First-principles data

Si–Sr–Al–O glass (22.5 at.% Si, 13.4 at.% Sr, 2.3 at.% Al and 61.8 at.% O) / r2SCAN (remark: a learned potential made the glass) / formation energy: -3.088 eV/atom